Calculated properties

ScZr2As2 in P4/mbm
functional: r²SCAN
convex hull distance ΔE_hull: 78 meV/atom
cohesive energy of the solid: 5.42 eV per atom
DOS at the Fermi level: 0.42 per eV per atom
bare linear specific-heat coefficient γ_b: 5.00 mJ/(mol K²)
ρ_calc: 6.44 g cm⁻³

PuAu2Na2Se4 in C2/m
functional: r²SCAN
convex hull distance ΔE_hull: 75 meV/atom
cohesive energy of the solid: 3.48 eV per atom
DOS at the Fermi level: 0.37 per eV per atom
bare linear specific-heat coefficient γ_b: 7.92 mJ/(mol K²)
ρ_calc: 7.71 g cm⁻³
E_form (SOC): -0.997 eV per atom

AlZn11Mg in C2/m
functional: r²SCAN
convex hull distance ΔE_hull: 50 meV/atom
cohesive energy of the solid: 1.65 eV per atom
DOS at the Fermi level: 0.25 per eV per atom
bare linear specific-heat coefficient γ_b: 7.8 mJ/(mol K²)
ρ_calc: 6.48 g cm⁻³

CaPt4Sb2 in P42/mnm
functional: r²SCAN
convex hull distance ΔE_hull: 130 meV/atom
cohesive energy of the solid: 4.84 eV per atom
DOS at the Fermi level: 0.42 per eV per atom
bare linear specific-heat coefficient γ_b: 7.00 mJ/(mol K²)
ρ_calc: 12.86 g cm⁻³
E_form (SOC): -0.527 eV per atom

Pt2Mo in Immm, at p = 12 GPa
functional: PBEsol+DMFT
electronic specific heat coefficient: 4.437 mJ/(mol K²)

Bi3LuO6 in R-3
functional: r2SCAN, harmonic, at constant volume
lattice specific heat at 298 K in the harmonic approximation (r2SCAN): 211 J/(mol K)

P2O5 in C2
functional: r2SCAN+rVV10, harmonic
upper-to-lower edge frequency ratio of the lowest phonon band gap (r2SCAN, 1 if no gap): 1.01
r2SCAN zero-point vibrational energy: 105.6 meV/atom
lattice vibrational entropy (r2SCAN, T = 298 K): 102.2 J/(mol K)
lab value: P4O10 (hexagonal, R3c): standard entropy 228.86 J/(mol K) (298.15 K)

Ca2Pd2GaAl in Ibam
functional: r²SCAN
convex hull distance ΔE_hull: 82 meV/atom
cohesive energy of the solid: 3.83 eV per atom
DOS at the Fermi level: 0.53 per eV per atom
bare linear specific-heat coefficient γ_b: 7.44 mJ/(mol K²)
ρ_calc: 5.04 g cm⁻³

Rb2SiF6 in Fm-3m
functional: r²SCAN
C_V at 50 K: 63.0 J/(mol K)
C_V at 100 K: 100.8 J/(mol K)
C_V at 200 K: 150.3 J/(mol K)
C_V at 298 K: 179.1 J/(mol K)
C_V at 600 K: 209.7 J/(mol K)
C_V at 1000 K: 218.7 J/(mol K)

Mg3NiAl3Si2 in P-62m
functional: r²SCAN
convex hull distance ΔE_hull: 51 meV/atom
cohesive energy of the solid: 3.56 eV per atom
DOS at the Fermi level: 0.18 per eV per atom
bare linear specific-heat coefficient γ_b: 3.78 mJ/(mol K²)
ρ_calc: 3.02 g cm⁻³

RuTi2ScN in I4/mcm
functional: PBEsol+DMFT
electronic specific heat coefficient: 15.050 mJ/(mol K²)

Mg3MnS4 in P2/c
functional: r²SCAN
C_V at 50 K: 29.6 J/(mol K)
C_V at 100 K: 99.2 J/(mol K)
C_V at 200 K: 163.2 J/(mol K)
C_V at 298 K: 181.6 J/(mol K)
C_V at 600 K: 195.2 J/(mol K)
C_V at 1000 K: 197.6 J/(mol K)

BaAu2GeSe2S2 in C2
functional: r2SCAN+rVV10
C_V at 50 K: 86.4 J/(mol K)
C_V at 100 K: 135.2 J/(mol K)
C_V at 200 K: 175.2 J/(mol K)
C_V at 298 K: 187.2 J/(mol K)
C_V at 600 K: 196.0 J/(mol K)
C_V at 1000 K: 198.4 J/(mol K)

MoTi2S4 in C2/m
functional: r²SCAN
convex hull distance ΔE_hull: 81 meV/atom
cohesive energy of the solid: 5.14 eV per atom
DOS at the Fermi level: 0.33 per eV per atom
bare linear specific-heat coefficient γ_b: 5.53 mJ/(mol K²)
ρ_calc: 4.42 g cm⁻³

NbPtAu in Cmcm
functional: r²SCAN
convex hull distance ΔE_hull: 96 meV/atom
cohesive energy of the solid: 5.57 eV per atom
DOS at the Fermi level: 0.60 per eV per atom
bare linear specific-heat coefficient γ_b: 4.23 mJ/(mol K²)
ρ_calc: 16.06 g cm⁻³
E_form (SOC): -0.388 eV per atom

AlW5Ti6 in Immm, -1.5% uniaxial deformation along [100]
functional: PBEsol+DMFT
electronic specific heat coefficient: 35.87 mJ/(mol K²)

Mo3W2Ta4 in P-3m1
functional: r²SCAN
convex hull distance ΔE_hull: 19 meV/atom
cohesive energy of the solid: 7.34 eV per atom
DOS at the Fermi level: 0.53 per eV per atom
bare linear specific-heat coefficient γ_b: 11.25 mJ/(mol K²)
ρ_calc: 15.33 g cm⁻³
E_form (SOC): -0.154 eV per atom

Bi2Ni2LaBa in P-3m1
functional: PBEsol+DMFT
remark: doubtful: differences from other cells or methods may come from unequal k-meshes, smearings or other settings
electronic specific heat coefficient: 11.892 mJ/(mol K²)

Pd4YCa in F-43m
functional: r²SCAN
convex hull distance ΔE_hull: 54 meV/atom
cohesive energy of the solid: 4.53 eV per atom
DOS at the Fermi level: 0.60 per eV per atom
bare linear specific-heat coefficient γ_b: 8.46 mJ/(mol K²)
ρ_calc: 8.21 g cm⁻³

InAuBa2 in P4/mmm
functional: r²SCAN
convex hull distance ΔE_hull: 55 meV/atom
cohesive energy of the solid: 3.10 eV per atom
DOS at the Fermi level: 0.69 per eV per atom
bare linear specific-heat coefficient γ_b: 6.52 mJ/(mol K²)
ρ_calc: 6.94 g cm⁻³
E_form (SOC): -0.622 eV per atom

MoMnFe4 in F-43m
functional: r²SCAN
convex hull distance ΔE_hull: 83 meV/atom
cohesive energy of the solid: 4.50 eV per atom
DOS at the Fermi level: 0.67 per eV per atom
bare linear specific-heat coefficient γ_b: 9.54 mJ/(mol K²)
ρ_calc: 8.11 g cm⁻³

Ga6Cr2Ti3 in Pmmn
functional: r²SCAN
convex hull distance ΔE_hull: 32 meV/atom
cohesive energy of the solid: 3.82 eV per atom
DOS at the Fermi level: 0.67 per eV per atom
bare linear specific-heat coefficient γ_b: 17.4 mJ/(mol K²)
ρ_calc: 6.53 g cm⁻³

ZnPt12Fe3 in P4/mmm
functional: r²SCAN
convex hull distance ΔE_hull: 0.0 meV/atom
cohesive energy of the solid: 5.55 eV per atom
DOS at the Fermi level: 0.74 per eV per atom
bare linear specific-heat coefficient γ_b: 27.8 mJ/(mol K²)
ρ_calc: 18.21 g cm⁻³
E_form (SOC): -0.301 eV per atom

ordered Ga0.25Al0.75As in P-43m
functional: r²SCAN
equilibrium volume at 300 K: 23.01 Å3/atom
theoretical density at a temperature of 300 K: 4.06 g cm⁻³
bulk modulus K_0 in the static approximation: 75 GPa
bulk modulus B at 0 K: 74 GPa
bulk modulus B at 300 K: 73 GPa
C_p(300 K): 44.8 J/(mol K)